Computed values

Q: What does PET-MAD-S 1.6 (machine-learned potential) give for Ag2SiSeTe2 [Cmc21]?
A: The min. optical phonon freq. at Γ (imag. as negative) is 14.94 cm^-1.

Task: estimate the DFT (r2SCAN) result for Ba2Mg4GaSi3 [P-4m2].
Answer: number of electrons in occupied 3p states per Si atom 4.1 and occupied Si 3p band centre relative to E_F -1.62 eV

Q: What does r²SCAN+rVV10 give for Na2Pb3PaSe6 [C2/m]?
A: The number of electrons in occupied 4p states per Se atom is 4.7 and the band center ε_4p − E_VBM of occupied Se states is -3.05 eV.

Q: What does r²SCAN with HSE06 band edges give for the point defect H_i in ScTaO4 (scandium tantalate) [Pnc2] (remark: further charges may be stable)?
A: The trap level E_t − E_v (+/-) is 4.59 eV and the trap depth E_c − E_t (+/-) is 0.65 eV.

Q: What does TM give for Bi substituting for Sn in Mg3RuPd2Sn3 [P-62m] (1 in 9) (remark: doubtful: it includes the strain energy of another functional's geometry)?
A: The ΔE_sub is 0.81 eV.

Task: estimate the DFT (PBEsol) result for MgZrIrIn [F-43m].
Answer: min. optical phonon freq. at Γ (imag. as negative) 129.7 cm^-1 and birefringence (n_e − n_o) 0.000

Q: What does DFT (PBEsol) give for ZrSiS (zirconium silicon sulfide) [P4/nmm] (biaxially strained by -1% in the (110) plane)?
A: The ΔE vs. the undeformed cell is 3.702 meV/atom and the mean biaxial stress (tension positive) is -3.552 GPa.

Task: estimate the DFT (r2SCAN) result for Y3AsSe2 [Immm].
Answer: interband contribution to ε_2 at 3 eV 3.1 and interband contribution to ε_2 at 5 eV 7.9

Q: What does r²SCAN+rVV10 and r²SCAN give for AgCu2NbSe4 [P-42m]?
A: The frequency of the most intense Raman mode is 235 cm^-1, the strongest Raman peak area as % of total spectral area is 51, the Raman efficiency dS/dΩ of the most intense line is 2800 ×10⁻⁹ per cm per sr, the Raman scattering efficiency dS/dΩ summed over all modes is 5600 ×10⁻⁹ per cm per sr and the average electronic dielectric constant is 6.59.

Q: What does r²SCAN+U+rVV10 shifted to the HSE06 gap give for InSnVCl6 [P312]?
A: The refractive index in the long-wavelength limit is 2.11, the high-frequency dielectric constant ε_∞ is 4.47, the RI at 589 nm is 1.71, the zero-frequency electronic birefringence Δn(0) is 0.186, the birefringence at 589 nm is 0.517 and the energy at which direct absorption first reaches 1 per micrometre is 1.71 eV.

Q: What does r²SCAN+rVV10 give for BeIn2Se4 [I-42m] (absolute temperature 300 K)?
A: The a-axis κ_ph within one 100 nm crystallite is 3.1 W/(m·K), the single-grain lattice thermal conductivity κ_l (b axis, 100 nm grain) is 3.1 W/(m·K) and the grain-interior phonon thermal conductivity parallel to c at 100 nm grain size is 3.8 W/(m·K).

Task: estimate the r²SCAN with hybrid band edges result for the a-Si2Y2O7/4H-SiC heterojunction (remark: a learned potential made the glass).
Answer: valence band offset (hole barrier) 2.73 eV

Q: What does SevenNet-l3i5 (machine-learned potential) give for cubic antiperovskite Sr3SiO?
A: The shear modulus (VRH average) is 24.85 GPa, the Young's modulus (Voigt–Reuss–Hill average) is 62.18 GPa, the elastic stiffness constant C11 is 78.87 GPa, the elastic stiffness constant C12 is 23.06 GPa, the elastic stiffness constant C44 is 23.00 GPa and the Poisson's ratio from the Hill-averaged bulk and shear moduli is 0.251.

Task: estimate the DFT (r2SCAN) result for thortveitite-type scandium pyrogermanate.
Answer: slope of E_g versus pressure 36.0 meV/GPa, calculated volume deformation potential of the band gap a_V -5.48 eV, calculated direct-gap volume deformation potential a_V -6.24 eV and bulk modulus 152 GPa

Task: estimate the r²SCAN with HSE06 band edges result for the point defect Mg_Al in CuAl3As2Se2 [P-4m2] (Wyckoff 2f, x = 0.5, y = 0.5, z = 0.25, most favourable chemical potentials for this defect).
Answer: defect formation energy of the 0 charge state for E_F at the valence band edge 1.45 eV and defect formation energy of the -1 charge state for E_F at the valence band edge 1.59 eV

Task: estimate the DFT (r2SCAN) result for MgHfO3 (magnesium hafnate) [P4mm] (remark: doubtful: it includes the strain energy of another functional's geometry).
Answer: heat of formation -3.06 eV/atom